Compound & Symmetry & System & Theory & Remark & Result \\
\hline
trigonal Ga2Au2Co & P3m1 & - & PBEsol+DMFT & - & electronic specific heat coefficient C_el/T 11.715 mJ/(mol K²) \\
triclinic SnHf3Sr4O12 & P-1 & - & r²SCAN & - & constant-volume heat capacity (Cv, 50 K) 82 J/(mol K); constant-volume heat capacity (Cv, 100 K) 202 J/(mol K); constant-volume heat capacity (Cv, 200 K) 342 J/(mol K); constant-volume heat capacity (Cv, 298 K) 406 J/(mol K); constant-volume heat capacity (Cv, 600 K) 470 J/(mol K); constant-volume heat capacity (Cv, 1000 K) 488 J/(mol K) \\
tetragonal Al4Co3Pt & P4/mmm & - & PBEsol+DMFT & - & electronic specific heat coefficient C_el/T 7.040 mJ/(mol K²) \\
triclinic Au5Pd4Sc & P-1 & - & r²SCAN & - & ΔE_hull 15 meV/atom; cohesive energy of the solid 4.16 eV atom⁻¹; electronic DOS g(E_F) 0.30 per eV per atom; bare Sommerfeld coefficient 7.1 mJ/(mol K²); density 14.62 g/cc; formation energy E_f calculated with spin–orbit coupling (SOC) -0.416 eV atom⁻¹ \\
rhombohedral Pu3MnRb4S8 & R-3m & - & r²SCAN+rVV10 & - & ΔE_hull 21 meV/atom; cohesive energy of the solid 4.40 eV atom⁻¹; electronic DOS g(E_F) 0.54 per eV per atom; bare Sommerfeld coefficient 20.3 mJ/(mol K²); density 5.33 g/cc; formation energy E_f calculated with spin–orbit coupling (SOC) -1.743 eV atom⁻¹ \\
tetragonal Al4Ru5Fe & P4/mmm & - & r²SCAN & - & ΔE_hull 25 meV/atom; cohesive energy of the solid 5.62 eV atom⁻¹; electronic DOS g(E_F) 0.77 per eV per atom; bare Sommerfeld coefficient 18.0 mJ/(mol K²); density 8.42 g/cc \\
tetragonal Ni4Co3 & I4/mmm & pressurized to 4 GPa & PBEsol+DMFT & - & electronic specific heat coefficient C_el/T 128.87 mJ/(mol K²) \\
tetragonal Zn4Au5Cu4 & I4/m & - & r²SCAN & - & ΔE_hull 21 meV/atom; cohesive energy of the solid 3.10 eV atom⁻¹; electronic DOS g(E_F) 0.26 per eV per atom; bare Sommerfeld coefficient 7.9 mJ/(mol K²); density 13.06 g/cc; formation energy E_f calculated with spin–orbit coupling (SOC) -0.145 eV atom⁻¹ \\
PbNb3S6 & P63/mcm & - & r²SCAN & - & ΔE_hull 0.0 meV/atom; cohesive energy of the solid 5.22 eV atom⁻¹; electronic DOS g(E_F) 0.30 per eV per atom; bare Sommerfeld coefficient 7.0 mJ/(mol K²); density 5.12 g/cc; formation energy E_f calculated with spin–orbit coupling (SOC) -1.208 eV atom⁻¹ \\
monoclinic Rh2RuNiLa8 & P2/m & - & r²SCAN & - & ΔE_hull 43 meV/atom; cohesive energy of the solid 4.84 eV atom⁻¹; electronic DOS g(E_F) 0.89 per eV per atom; bare Sommerfeld coefficient 25.2 mJ/(mol K²); density 6.27 g/cc \\
full-Heusler Ru2VSi & - & pressurized to 10 GPa & PBEsol+DMFT & not the ground state & electronic specific heat coefficient C_el/T 13.600 mJ/(mol K²) \\
orthorhombic SnZnTi & Cmmm & - & r²SCAN & - & ΔE_hull 62 meV/atom; cohesive energy of the solid 3.36 eV atom⁻¹; electronic DOS g(E_F) 0.51 per eV per atom; bare Sommerfeld coefficient 3.60 mJ/(mol K²); density 7.30 g/cc; formation energy E_f calculated with spin–orbit coupling (SOC) -0.223 eV atom⁻¹ \\
rhombohedral NiSr2Ge & R3m & - & r²SCAN+rVV10 & - & ΔE_hull 90 meV/atom; cohesive energy of the solid 3.62 eV atom⁻¹; electronic DOS g(E_F) 0.83 per eV per atom; bare Sommerfeld coefficient 7.84 mJ/(mol K²); density 4.10 g/cc \\
amorphous germanium-antimony-selenium (22.2 at.% Ge, 22.2 at.% Sb and 55.6 at.% Se) & - & - & r²SCAN+rVV10 & a learned potential made the glass & phonon contribution to the entropy at 300 K 5.08 k_B per atom; zero-point energy 24.8 meV/atom \\
CuGa2 with Au substituted for 1 of the 7 Cu atoms & - & - & r²SCAN & - & relative volume change upon formation from the pure elements -7.55 %; Δ_fH -0.0783 eV/atom; reaction energy for formation from competing phases 0.021 eV/atom \\
Cs2Mn3CrF12 & R-3m & - & r²SCAN+U & - & ΔE_hull 0.0 meV/atom; electronic DOS g(E_F) 0.02 per eV per atom; bare Sommerfeld coefficient 1.1 mJ/(mol K²); density 3.99 g/cc \\